compound  space group  method  remark  formation energy [eV per atom]  measured
Al₆PAs₄Sb  P3m1, No. 156  PET-OMAD-S (machine-learned potential)  -  -0.37  -
Zr₄NiGa  I422, No. 97  r2SCAN  -  -0.39  -
MnRuAl12  Amm2  r2SCAN  -  -0.23  -
eta-Nb₃Fe₃N  -  r2SCAN  -  -0.48  -
CuNb₂CS₂  P3m1, No. 156  r2SCAN  -  -0.85  -
SrCaAuSb  F-43m  HSE06  -  -0.95  -
Gd₂RuOsP₂O₂  P4̄m2, No. 115  r2SCAN  -  -2.12  -
Zr3InC  Cmcm  r2SCAN  -  -0.68  -
ZnMnFe₄O₈  F4̄3m, No. 216  r2SCAN+U  -  -1.77  -
Pb₄Pt₃Sn₅O₂₄  P2, No. 3  r2SCAN+rVV10  -  -1.31  -
Mn₂CuIn  F4̄3m, No. 216  PET-OMat-S (machine-learned potential)  -  0.25  -
CsIn₅Br₆  C2/m, No. 12  r2SCAN+rVV10  -  -0.89  -
C₁₂H₁₀N₂S₂  P2₁, No. 4  r2SCAN+rVV10  -  0.08  -
Al₂AsSb  P3m1, No. 156  r2SCAN  -  -0.39  -
CaRhB  P4/nmm, No. 129  r2SCAN+rVV10  -  -0.51  -
AgTe₇  C2, No. 5  r2SCAN+rVV10  -  0.00  -
BaMg₂PtAg  I4mm, No. 107  r2SCAN  -  -0.52  -
Cu24AsSe9S2  P1  r2SCAN  -  -0.12  -
Cd3ZnTe4  Amm2  PET-OMat-S (machine-learned potential)  -  -0.46  -
Ba₂Mg₄Ni₂ZnCd  P4mm, No. 99  PBEsol  -  -0.07  -
V12O29  P-1  r2SCAN+U  -  -2.29  -
Sc₂HfNi₄Ge₂Si₂  Immm, No. 71  r2SCAN  -  -0.83  -
CuGa  P6/mmm, No. 191  r2SCAN  -  -0.09  -
In₄AsSb₃  R3m, No. 160  TPSS  doubtful: it includes the strain energy of another functional's geometry  -0.09  -
La3Cu4Sn4  I-43m  PBEsol  -  -0.42  -
Ca2AuGa12  P4/mmm  r2SCAN  -  -0.32  -
YCr₂SiP  I4mm, No. 107  HSE06  not the ground state; doubtful  -0.60  -
Cu₃Sc₂GaO₆  P6₃/mcm, No. 193  r2SCAN+U  -  -2.29  -
La₃Ni₄Ge₂  C2/m, No. 12  r2SCAN  -  -0.54  -
Mg₂FeH₆  Fm3̄m, No. 225  r2SCAN  -  -0.32  formation enthalpy = -247.2 kJ/mol
Hg₂RhF₈  P1̄, No. 2  r2SCAN  -  -1.66  -
MgRh₄Ge₆  I4̄2m, No. 121  r2SCAN  -  -0.46  -